Simulation summary

When tetragonal Np$_4$PuS$_5$ (I4/m) is calculated with r²SCAN, the E above hull is 1 meV per atom, the cohesive energy (E$_{coh}$) is 5.63 eV per atom, the total DOS at the Fermi energy is 0.70 per eV per atom, the band-structure Sommerfeld coefficient γ$_{band}$ is 16.6 mJ/(mol K²), the volumetric mass density is 9.95 g/cc and the formation energy with SOC is -2.007 eV per atom.
When orthorhombic V$_3$Ru$_3$Pt$_2$ (Pmmm) is calculated with r²SCAN, the E above hull is 46 meV per atom, the cohesive energy (E$_{coh}$) is 5.92 eV per atom, the total DOS at the Fermi energy is 0.60 per eV per atom, the band-structure Sommerfeld coefficient γ$_{band}$ is 11.28 mJ/(mol K²), the volumetric mass density is 12.68 g/cc and the formation energy with SOC is -0.391 eV per atom.